r2SCAN+rVV10 gives Fr2SiS3 (C2/m) an effective mass of electrons of 1.40 mₑ.

r2SCAN+rVV10 with HSE06 band edges gives monolayer GaSe on Td-WTe2 (remark: this method failed a lab check: a barrier's change between two contacts, against spectra) an electron Schottky barrier of 1.11 eV and a hole Schottky barrier of 1.88 eV.

r²SCAN gives In5 Mg4 Pd2 (#10) a spectral width of the hyperbolic regime of 0.00 eV and an avg. Im ε_inter for λ from 800 to 2500 nm of 68.

HSE gives CaCl2-type calcium dibromide an ε_inf of 3.01, an index of refraction of 1.74, an optical birefringence of 0.016, a sub-gap reflectivity R of 0.072 and an electronic polarizability α_e of 9.23 Å³ per formula unit.

PBEsol+SOC predicts that Mn1 O6 Pd2 Pt1 (#65) (biaxial ε_∥ = -0.75%, (001) plane) has a total magnetic moment per atom of 0.44 μB per atom.

r2SCAN, for one domain at 0 K gives Li1 Na1 Te2 Zn1 (#156) an unsigned longitudinal piezoelectric modulus d in the c direction of 7.1 pC/N.

r2SCAN+rVV10 gives Br6 Cd1 Rb1 Tl1 (#149) an occupied Cd 4d band center relative to the valence band maximum of -6.78 eV, an electron occupation of the 4p subshell per bromine atom of 5.5 and an occupied Br 4p band center relative to the valence band maximum of -1.02 eV.

r²SCAN predicts that α'-distrontium silicate has a ρ of 4.56 g cm⁻³, an energy relative to competing phases of 6 meV per atom and a cohesion energy of 6.09 eV per atom. In the lab, Sr2SiO4 (Pnma) shows a density of 4.506 g/cm³ (orthorhombic).

r²SCAN predicts that Sn2 Ti3 V3 (#25) has a DOS at E_F with SOC of 0.84 per eV per atom.

r²SCAN predicts that Au1 Ir2 La6 Rh1 (#146) has a formation energy per atom of -0.70 eV per atom.

r2SCAN+U predicts that F6 Hf1 V1 (#12) has a Weiss temperature of -11 K.

r²SCAN predicts that Gd3Pt2Si4 (C2/m) has a density of states at the Fermi level of 0.42 per eV per atom.

r²SCAN predicts that C3 Mn1 S6 Ta6 (#12) has a worst-axis resistivity scaling figure of merit ρ_0 × λ of 188 ×10⁻¹⁶ Ω m².

r²SCAN gives Al1 Fe2 Ge1 (#225) a real part of the dielectric function at 633 nm of 8.4 and an optical dielectric constant (imaginary part, 633 nm) of 23.

r²SCAN predicts that La4Ni3Ge12 (Pmm2) has a density of states at the Fermi level of 0.29 per eV per atom.

r2SCAN+rVV10 gives RuAgSb6 (C2/m) a worst-axis resistivity scaling figure of merit ρ_0 × λ of 53.1 ×10⁻¹⁶ Ω m².